Calculated properties

WRu2Ni (P4/mmm) by PBEsol => volume of the conventional unit cell 52.58 Å³, number of atoms in the cell 4
C (I4/mmm) by r²SCAN+D3(BJ) => unit cell volume (4 atoms) 29.00 Å³, volume per atom 7.251 Å³